Simulation summary

[r²SCAN+rVV10 with HSE06 band edges] P-1 HfZrO4(001) [baddeleyite (001)] on Pnma GeSe(001): valence band offset of HfZrO4 with respect to GeSe = -3.54 eV, conduction band offset of HfZrO4 with respect to GeSe = 0.50 eV
[r²SCAN+rVV10 with HSE06 band edges] P-4m2 Si3Ge(112) [diamond structure (110)] on Pnnm RuSb2(110): valence band offset of Si3Ge with respect to RuSb2 = 0.27 eV, conduction band offset of Si3Ge with respect to RuSb2 = 0.57 eV
[GGA-PBEsol] SnPb3STe2Se (#6): bulk modulus = 45 GPa
[r²SCAN] Ca2RuGa6 (#164): CIE L* = 83, CIE 1976 a* coordinate = 0.00, b* value = 4, C* (CIELAB color) = 4
[r²SCAN] BaSrCa2In4 (#166): interband contribution to ε2 at 0.5 eV = 60, interband contribution to ε2 at 0.75 eV = 23, interband contribution to ε2 at 1 eV = 16, interband contribution to ε2 at 1.25 eV = 18, interband contribution to ε2 at 1.5 eV = 18, interband contribution to ε2 at 2 eV = 11
[r²SCAN] Ca3Y4S8 (#12): volume = 23 Å^3/atom
[r²SCAN+rVV10] Tl2UGeS4 (P2/m): closest U–S contact distance = 2.66 Å, closest Ge–S contact distance = 2.71 Å, closest Tl–S contact distance = 3.18 Å
[r²SCAN+rVV10] BaIn4Bi2 (#136): volume = 32 Å^3/atom
[r²SCAN+U] Cs2Cu2IrO6 (#166): Cu-3d N(EF) per eV per Cu atom = 0.22, Ir-5d N(EF) per eV per Ir atom = 1.20, O-2p N(EF) per eV per O atom = 0.32
[r²SCAN+rVV10] Ba7AgSb2O2 (#139): elastic constant C11 = 66.0 GPa, elastic constant C12 = 26.6 GPa, elastic constant C13 = 23.7 GPa, elastic constant C33 = 54.1 GPa, elastic constant C44 = 18.5 GPa, elastic constant C66 = 21.8 GPa
[HSE03] SrNi (P63/mmc): Hill shear modulus = 20.18 GPa, polycrystalline Young's modulus (Hill) = 51.94 GPa, C11 = 63.79 GPa, C12 = 26.19 GPa, C13 = 25.98 GPa, C33 = 84.76 GPa
[r²SCAN] AgZnGa2 (#15): bulk modulus = 69 GPa